| Formula | Symmetry | Method | Result |
|---|---|---|---|
| CaBiMgO$_{4}$ | Imma | r2SCAN | d$_{NN}$(Mg–O) 2.14 Å; d$_{NN}$(Bi–O) 2.20 Å; d$_{NN}$(Ca–O) 2.23 Å |
| Ga7AlN5As3 | P3m1 | r2SCAN | θ$_{D}$^el 441.7 K |
| α-BaZr(PO$_{4}$)$_{2}$ | C2/m | r2SCAN | absolute value of eQV_zz/h at the zirconium nucleus 30.3 MHz; highest NQR transition frequency for Zr 8.87 MHz; electric field gradient V$_{zz}$ at P -2.90 ×10²¹ V/m²; asymmetry parameter of the electric field gradient at P 0.02 |
| Th$_{4}$Sb$_{3}$N$_{4}$ | Amm2 | r2SCAN | width of the photon-energy range with hyperbolic dispersion 0.94 eV; avg. Im ε$_{inter}$ for λ from 800 to 2500 nm 9.7 |